Q: What does PET-OMat-S+D3(BJ) (machine-learned potential) give for CdGa2SiAs4 (I-42m)?
A: The unit-cell volume is 374.8 Å³, the number of formula units Z is 2 and the volume per atom is 23.43 Å³.

Task: estimate the MACE-MPA-0 (machine-learned potential) result for tetragonal Sr2PdH4 (I4/mmm, No. 139).
Answer: volume of the unit cell 213.7 Å³ and number of atoms in the cell 14

Task: estimate the optB88-vdW result for WRu2Al (Fm-3m).
Answer: conventional cell volume (Z = 4) 231.2 Å³ and volume per atom 14.45 Å³

Q: What does DFT-PBEsol give for hexagonal NaZnSb (P63mc, No. 186)?
A: The conventional cell volume is 133.1 Å³ and the number of atoms in the cell is 6.

Q: What does DFT (r2SCAN) give for Sr4Ca2Hf3O10S2 (P21/c)?
A: The cell volume V is 673.7 Å³ and the number of formula units Z is 2.

Task: estimate the SevenNet-0 (machine-learned potential) result for monoclinic Cu2GeS3 (Cc, No. 9).
Answer: volume of the conventional unit cell 450.7 Å³, number of formula units Z 4 and volume per atom 18.78 Å³

Q: What does DFT (r2SCAN) give for rhombohedral LaInS2 (R-3m, No. 166)?
A: The cell volume V (hexagonal axes) is 348.2 Å³ and the number of formula units Z is 3.

Task: estimate the DFT (LDA) result for orthorhombic Sc2GaP (Cmcm, No. 63).
Answer: unit cell volume (Z = 4) 291.5 Å³